[r2SCAN+rVV10] melt-quenched amorphous Si0.72Ca0.17Al0.11OxNy (N/(N+O) = 0.59) (remark: a learned potential made the glass): dens. = 2.94 g/cm3
[r2SCAN] NaInPb2 (P4/mmm, tetragonal): mass per unit volume = 8.21 g/cm3, formation energy with respect to competing phases = 21 meV/atom, E_coh = 2.43 eV per atom, electronic DOS g(E_F) = 0.40 per eV per atom
[r2SCAN] ZrPtPd2 (P4/mmm, tetragonal): mass per unit volume = 12.87 g/cm3, average distance from each atom to its closest neighbor = 2.820 angstrom, a = 3.988 angstrom, c lattice constant = 4.051 angstrom, average Zr-site bond length (12 nearest neighbors) = 2.835 angstrom
[r2SCAN+rVV10] CeScCdH7 (C2/m): mass per unit volume = 4.42 g/cm3, formation energy with respect to competing phases = 127 meV/atom, E_coh = 3.01 eV per atom, electronic DOS g(E_F) = 0.21 per eV per atom
[r2SCAN+rVV10] melt-quenched amorphous Nb0.29Ta0.26Ti0.14Te0.31O2.275 (remark: a learned potential made the glass): mass density ρ_m = 5.477 g/cm3, elastic modulus = 65.514 GPa, average coordination number of the cations = 5.082, average nearest-neighbor bond length = 1.951 angstrom, energy of formation ΔE_f = -2.444 eV per atom
[r2SCAN] HfB2O5 (Pbcn): mass per unit volume = 5.05 g/cm3, formation energy with respect to competing phases = 52 meV/atom, E_coh = 7.11 eV per atom
[r2SCAN] BaTiSe3 (Pm-3m): mass per unit volume = 5.430 g/cm3, average distance from each atom to its closest neighbor = 2.736 angstrom, a = 5.054 angstrom, average Se-site bond length (2 nearest neighbors) = 2.527 angstrom
[r2SCAN+U] FeSn2SbO8 (Immm, orthorhombic): mass per unit volume = 6.48 g/cm3, formation energy with respect to competing phases = 9 meV/atom
[r2SCAN] BaGaSbO5 (C2/c): mass per unit volume = 5.95 g/cm3
[r2SCAN] Ta3MoFe8 (R3m): mass per unit volume = 11.26 g/cm3, E_coh = 5.61 eV per atom, electronic DOS g(E_F) = 0.757 per eV per atom
[r2SCAN+rVV10] CrRuTe3 (C2/m, monoclinic): mass per unit volume = 7.69 g/cm3, formation energy with respect to competing phases = 125 meV/atom, E_coh = 3.88 eV per atom, electronic DOS g(E_F) = 0.31 per eV per atom
[r2SCAN] BaLa2ZnS5 (I4/mcm, tetragonal): mass per unit volume = 4.86 g/cm3, formation energy with respect to competing phases = -8 meV/atom, E_coh = 5.07 eV per atom
[r2SCAN] Cu2Au4AlSb (R-3m, rhombohedral) (remark: elastically unstable): mass per unit volume = 12.9 g/cm3
[r2SCAN] UNi4Zn (F-43m, cubic): mass per unit volume = 11.2 g/cm3
[r2SCAN] Li5MgAg5Sb4 (Pm, monoclinic): mass per unit volume = 6.09 g/cm3, E_coh = 2.64 eV per atom, electronic DOS g(E_F) = 0.015 per eV per atom
[r2SCAN] LaYCu2As4 (P4mm, tetragonal): mass per unit volume = 6.87 g/cm3
[PBEsol] AgHfNbO5 (C2/c): mass per unit volume = 6.104 g/cm3, average distance from each atom to its closest neighbor = 1.938 angstrom, a = 8.123 angstrom, unit-cell parameter b = 8.780 angstrom, c lattice constant = 7.934 angstrom, lattice angle β of the conventional cell = 118.0 deg
[r2SCAN] HfFe2Si2 (I4/mmm): mass per unit volume = 8.21 g/cm3, E_coh = 5.50 eV per atom, electronic DOS g(E_F) = 0.26 per eV per atom
[r2SCAN+rVV10] SrPb2O2F2 (C2/m): mass per unit volume = 7.154 g/cm3, average distance from each atom to its closest neighbor = 2.324 angstrom, a = 13.02 angstrom, unit-cell parameter b = 3.637 angstrom, c lattice constant = 6.273 angstrom, lattice angle β of the conventional cell = 116.6 deg
[r2SCAN] Fe6Zn (P4/nmm, tetragonal): mass per unit volume = 7.89 g/cm3, formation energy with respect to competing phases = 18 meV/atom, E_coh = 4.20 eV per atom, electronic DOS g(E_F) = 0.68 per eV per atom
[r2SCAN] Sc6SbSe5 (C2/m): mass per unit volume = 5.13 g/cm3, formation energy with respect to competing phases = 41 meV/atom, E_coh = 4.96 eV per atom, electronic DOS g(E_F) = 0.55 per eV per atom
[r2SCAN] CdAl2O4 (R-3, rhombohedral): mass per unit volume = 4.09 g/cm3, formation energy with respect to competing phases = 14 meV/atom, E_coh = 5.51 eV per atom
[r2SCAN] Zr2Ir3Pt3 (P4mm, tetragonal): mass per unit volume = 17.63 g/cm3, formation energy with respect to competing phases = 2 meV/atom, E_coh = 7.18 eV per atom, electronic DOS g(E_F) = 0.52 per eV per atom
[r2SCAN] Sc2S3 (P63/m, hexagonal): mass per unit volume = 2.54 g/cm3, formation energy with respect to competing phases = 69 meV/atom, E_coh = 5.51 eV per atom; vs experiment: Sc2S3 (Fddd): density 2.91 g/cm³, cohesive energy 5.71 eV per atom (heats of formation)
[r2SCAN] Y4Au3Zn (Pmm2, orthorhombic) (remark: elastically unstable): mass per unit volume = 8.86 g/cm3
[r2SCAN] Pa2SnO6 (I4/mmm, tetragonal): mass per unit volume = 9.12 g/cm3, E_coh = 6.91 eV per atom
[r2SCANh] LaSmO2I2 (P4mm): mass per unit volume = 6.03 g/cm3
[r2SCAN+U] Mo2OF4 (Cc, monoclinic): mass per unit volume = 5.07 g/cm3, formation energy with respect to competing phases = 64 meV/atom
[r2SCAN] Ba2InAlO5 (P63/mmc, hexagonal): mass per unit volume = 5.61 g/cm3
[r2SCAN+rVV10] BaCuAsSe3 (P-3, trigonal): mass per unit volume = 5.05 g/cm3, formation energy with respect to competing phases = 113 meV/atom, E_coh = 3.76 eV per atom
[r2SCAN+rVV10] melt-quenched amorphous Hf0.54La0.46OxNy (N/(N+O) = 0.33) (remark: a learned potential made the glass): dens. = 7.80 g/cm3
[r2SCAN] TbMoFe11 (Imm2): mass per unit volume = 8.30 g/cm3, formation energy with respect to competing phases = 53 meV/atom, electronic DOS g(E_F) = 0.66 per eV per atom